HgCd2MgSe4 in I-42m, #121 was studied in OFR2, where its reciprocal of the direction-averaged inverse hole effective mass equals 0.240 m_0.